DFT results

DFT-r2SCAN gives Bi1 Br3 Cl3 Cs1 Hg1 (P1) a volume of the conventional unit cell of 357.1 Å³ and a number of atoms in the cell of 9.